Computed values

| compound | space group | theory | result |
|---|---|---|---|
| PtCoAl | C2/m | EAM (force field) | unit-cell volume (12 atoms) 165.0 Å³; volume per atom 13.75 Å³ |
| WRe3O12 | Pmm2 | rVV10 | conventional cell volume (16 atoms) 201.5 Å³; volume per atom 12.60 Å³ |
| HfCoGa5 | P4/mmm | BEEF-vdW | unit cell volume (Z = 1) 114.4 Å³; volume per atom 16.35 Å³ |
| GaAlAs2 | Pmc21 | r²SCAN | conventional cell volume 182.6 Å³; number of formula units Z 2 |
| SnSi9C2 | Cm | GFN1-xTB (tight binding) | volume of the conventional unit cell (24 atoms) 439.4 Å³ |
| SrMoSe4 | I41/a | PET-MAD-S 1.6+D3(BJ) (machine-learned potential) | unit cell volume 688.6 Å³; number of formula units Z 4 |
| Fe2Pd3CuZn2Al4 | P-3m1 | r²SCAN | unit-cell volume (12 atoms) 160.2 Å³; volume per atom 13.35 Å³ |
| CsNi2As6O18 | Cm | PBE+U | unit cell volume 929.9 Å³; number of formula units Z 2 |